Computed values

r2SCAN gives Cd3Mg2STe4 [R3m] a conventional cell volume (hexagonal axes) of 973.5 Å³, a number of formula units Z of 3 and a volume per atom of 32.45 Å³.

r2SCAN+rVV10 gives GeO (germanous oxide) [Pca2$_1$, orthorhombic] a conventional cell volume of 126.2 Å³ and a number of atoms in the cell of 8.

r2SCAN+U predicts that GeNi$_2$O$_6$Pb [R3, rhombohedral] has a conventional cell volume (hexagonal axes) of 320.7 Å³ and a number of atoms in the cell of 30.

r2SCAN+SOC predicts that AsGaIn$_2$Sb$_2$ [P$\bar{4}$m2, tetragonal] has a conventional cell volume (12 atoms) of 369.6 Å³.

PET-OMAD-S (machine-learned potential) gives LuSe [F-43m] a conventional cell volume of 232.1 Å³, a number of formula units Z of 4 and a volume per atom of 29.01 Å³.

r2SCAN gives Pb$_3$Y$_5$ [P6$_3$/mcm, hexagonal] a conventional cell volume (16 atoms) of 470.7 Å³ and a volume per atom of 29.42 Å³.

MS0 predicts that Rb2ThPbS4 [P2/m] has a conventional cell volume of 242.8 Å³ and a number of atoms in the cell of 8.

r2SCAN+rVV10 gives AsF$_5$ (arsenic(V) fluoride) [P6$_3$/mmc, hexagonal] a conventional cell volume of 164.6 Å³, a number of atoms in the cell of 12 and a volume per atom of 13.72 Å³.

PBE gives BiN$_3$Th$_3$ [P6$_3$mc, hexagonal] a conventional cell volume of 296.8 Å³ and a number of atoms in the cell of 14.

PET-MAD-S 1.6 (machine-learned potential) gives PSiTi [P4/nmm, tetragonal] a conventional cell volume of 87.87 Å³ and a number of atoms in the cell of 6.

GAM predicts that BGaInP$_3$ [P6$_3$mc, hexagonal] has a conventional cell volume of 231.1 Å³ and a number of atoms in the cell of 12.

r2SCAN gives InNb$_2$Ta [P4$_2$/mmc, tetragonal] a conventional cell volume (Z = 2) of 149.4 Å³.

PBEsol gives Li2HgSiSSe3 [Cm] a conventional cell volume (16 atoms) of 366.2 Å³.

PET-OMAD-S (machine-learned potential) gives PZn$_4$ [Pm$\bar{3}$m, cubic] a conventional cell volume (Z = 1) of 97.52 Å³.

HSE06 gives K$_2$NaP$_3$Zn$_3$ [P$\bar{6}$m2, hexagonal] a conventional cell volume (Z = 1) of 210.8 Å³ and a volume per atom of 23.42 Å³.

r2SCAN+D3(BJ) gives CaMgO$_8$S$_2$ [R$\bar{3}$, rhombohedral] a conventional cell volume (hexagonal axes) of 392.8 Å³ and a number of atoms in the cell of 36.

r2SCAN predicts that Be$_6$NiO$_8$ [Fm$\bar{3}$m, cubic] has a conventional cell volume of 398.3 Å³ and a number of atoms in the cell of 60.

HSE12 predicts that AuNbV [Cmmm, orthorhombic] has a conventional cell volume of 191.6 Å³ and a number of formula units Z of 4.

PET-MAD-S 1.6 (machine-learned potential) predicts that BrNNi$_2$ [P$\bar{4}$m2, tetragonal] (remark: doubtful: it relaxed to a cell whose proportions differ from the given one's by over 8%) has a conventional cell volume (Z = 1) of 57.10 Å³.

HSE06 gives CdCsP [P6$_3$/mmc, hexagonal] a conventional cell volume (6 atoms) of 197.2 Å³ and a volume per atom of 32.87 Å³.

PBEsol+D3(BJ)-ATM gives Al$_3$GaN$_4$ [P$\bar{4}$3m, cubic] a conventional cell volume of 84.37 Å³ and a number of formula units Z of 1.

r2SCAN gives GePtSm [Pnma, orthorhombic] a conventional cell volume of 241.9 Å³ and a number of formula units Z of 4.

PET-OMat-S (machine-learned potential) predicts that Ca2MgNAs [P4/mmm] has a conventional cell volume (5 atoms) of 97.61 Å³.

HSE06 predicts that MnTiF$_6$ (manganese fluorotitanate) [P$\bar{1}$, triclinic] has a conventional cell volume (Z = 1) of 125.7 Å³.